{"compound": "P42/ncm AuBr(001) on P63/mmc MoS2(0001)", "method": "r2SCAN+rVV10", "interface separation energy [J/m²]": 0.236, "minimum distance across the interface d_min [Å]": 3.30, "potential step due to the interface dipole [eV]": -0.0493}
{"compound": "P63/mmc Ta2GaC(0001) on Pm-3m YPt3(111)", "method": "r2SCAN+rVV10", "interface separation energy [J/m²]": 4.68, "minimum distance across the interface d_min [Å]": 2.54, "CPD [eV]": 0.59}
{"compound": "stannite Cu₂CdSnTe₄ (101)/monoclinic V₂O₅ (001) junction", "method": "r2SCAN+rVV10", "interface separation energy [J/m²]": 0.60, "minimum distance across the interface d_min [Å]": 2.10, "potential step due to the interface dipole [eV]": -2.17}
{"compound": "rhombohedral Sb₂Te₃ (0001)/cubic CdS (111)A junction", "method": "r2SCAN+rVV10", "interface separation energy [J/m²]": 0.375, "minimum distance across the interface d_min [Å]": 3.18, "potential step due to the interface dipole [eV]": -0.450}
{"compound": "cubic InP (110)/rhombohedral RbSmS₂ (101̄4) junction", "method": "r2SCAN+rVV10", "interface separation energy [J/m²]": 0.59, "minimum distance across the interface d_min [Å]": 2.59, "potential step due to the interface dipole [eV]": 1.51}
{"compound": "cubic CdTe (110)/hexagonal LiO (101̄2) junction", "method": "r2SCAN+rVV10", "interface separation energy [J/m²]": 0.701, "minimum distance across the interface d_min [Å]": 2.27, "potential step due to the interface dipole [eV]": 0.592}
{"compound": "trigonal Sb₂Te (0001)/SiC (110) (F4̄3m) junction", "method": "r2SCAN+rVV10", "remark": "this method failed a lab check: work of separation", "interface separation energy [J/m²]": 1.24}
{"compound": "Re(0001) on YVO4(100) (zircon structure)", "method": "r2SCAN+rVV10", "remark": "this method failed a lab check: a work of adhesion's change between two substrates", "work of interfacial separation per unit area [J/m²]": 1.00, "adhesion energy W_ad (capped at twice the metal's surface energy) [J/m²]": 1.00, "contact angle [degrees]": 133}
{"compound": "cubic ZnAl₂O₄ (100)/tetragonal Cu₂ZnGeSe₄ (001) junction", "method": "r2SCAN+rVV10", "interface separation energy [J/m²]": 1.12, "minimum distance across the interface d_min [Å]": 1.89, "potential step due to the interface dipole [eV]": 1.09}
{"compound": "rhombohedral Sb₂TeSe₂ (0001)/monoclinic SrAl₄O₇ (110) junction, coincidence cell 2", "method": "r2SCAN+rVV10", "interface separation energy [J/m²]": 0.478, "minimum distance across the interface d_min [Å]": 2.24, "potential step due to the interface dipole [eV]": -0.227}
{"compound": "Pm-3m RbGeI3(100) on P4/nmm BaHfN2(001)", "method": "r2SCAN+rVV10", "interface separation energy [J/m²]": 0.869, "minimum distance across the interface d_min [Å]": 1.81, "potential step due to the interface dipole [eV]": 2.34}
{"compound": "Bi (0001) on W₂C (111) (ζ-Fe2N structure)", "method": "r2SCAN+rVV10", "work of interfacial separation per unit area [J/m²]": 1.94, "adhesion energy W_ad (capped at twice the metal's surface energy) [J/m²]": 0.622, "contact angle [degrees]": 0, "vertical distance across the interface [Å]": 1.39}